First-principles data

Ba1 Ca4 Se5 (C2/m) / r2SCAN+SOC / valence split off energy: 0.40 eV / valence spin splitting: 0.00 meV / valence spin splitting coefficient α: 0.00 eV Å / conduction spin splitting: 0.00 meV / conduction spin splitting coefficient α: 0.00 eV Å
Ag4 F7 Rh1 (F4̄3m) / r2SCAN+SOC / valence split off energy: 0.21 eV / valence spin splitting: 7 meV / conduction spin splitting: 0.00 meV
Li5CuSe3 (C2/c) / r2SCAN+SOC / valence split off energy: 0.11 eV / valence spin splitting: 0.00 meV / valence spin splitting coefficient α: 0.00 eV Å / conduction spin splitting: 0.00 meV / conduction spin splitting coefficient α: 0.00 eV Å
As4 Ca3 In2 (Pnnm) / r2SCAN+SOC / valence split off energy: 0.27 eV / valence spin splitting: 0.00 meV / valence spin splitting coefficient α: 0.00 eV Å / conduction spin splitting: 0.00 meV / conduction spin splitting coefficient α: 0.00 eV Å